DFT results

Crystal & Symmetry & System & Method & Result \\
\hline
CuCo2PdTe6 & P-31m & - & r²SCAN & volume 22.0 Å³/atom \\
TcMn$_2$B & Pnma & - & r²SCAN & density 8.18 g/cm³; energy above competing phases 13 meV/atom; cohesive energy 5.00 eV/atom; states at Fermi level 0.29 per eV per atom \\
Ba$_2$CaP$_2$ & P2$_1$/c & at T = 300 K & r2SCAN+rVV10 & median free path (heat carriers) 18 nm; median speed (heat carriers) 1.7 km/s; median lifetime (heat carriers) 9.8 ps \\
Mg$_2$MnSnO$_6$ & R3 & - & r2SCAN+U and HSE06 & largest longitudinal e 0.39 C/m²; largest longitudinal d 2.2 pC/N; largest shear d 3.5 pC/N; size of hydrostatic d 0.3 pC/N; largest longitudinal g 16.6 mV m/N; largest thickness coupling k2 0.4 % \\
Ba2Rh4Sn3Bi & P-4m2 & - & r²SCAN & theoretical band gap 0.00 eV \\
double perovskite Sr$_2$AlTaO$_6$ & - & - & r²SCAN & electron density of states mass 2.6 m_e; effective density of conduction states at 300 K 1e+20 per cm³; distance to the next conduction band 0.00 eV; hole mass 1.8 m_e; hole density of states mass 5.1 m_e; effective density of valence states at 300 K 2.9e+20 per cm³ \\
W$_3$S$_2$Se$_2$Te$_2$ & P3m1 & (0001) biaxial strain, ε = -2% & HSE06+D3(BJ) & theoretical band gap 0.33 eV \\
HfZrRh$_6$ & P4/mmm & - & PET-OMat-S (machine-learned potential) & elastic constant C44 142.3 GPa; Poisson's ratio (Hill average) 0.285; longitudinal speed of sound in a polycrystal 5.498 km/s; transverse speed of sound in a polycrystal 3.015 km/s; elastic Debye temperature 402.8 K \\
BaCoNpO$_5$ & C2/c & - & r2SCAN+U & energy above hull 67 meV/atom; density 6.58 g/cm³ \\
La$_4$NiSi$_3$ & Pmm2 & (010)-oriented surface, La$_2$Si$_2$ termination above La$_2$NiSi & r²SCAN & work function 3.29 eV \\
SrMgPd4Sb2 & R-3m & - & r²SCAN & interband ε2 (0.5 eV) 21; interband ε2 (0.75 eV) 19; interband ε2 (1 eV) 18; interband ε2 (1.25 eV) 19; interband ε2 (1.5 eV) 17; interband ε2 (2 eV) 16 \\
(VO)$_2$F$_4$·3H$_2$O & C2/c & - & r2SCAN+U+rVV10 & nearest neighbours (O–H) 0.98 Å; nearest neighbours (V–O) 1.59 Å; nearest neighbours (H–F) 1.72 Å; nearest neighbours (V–F) 1.93 Å \\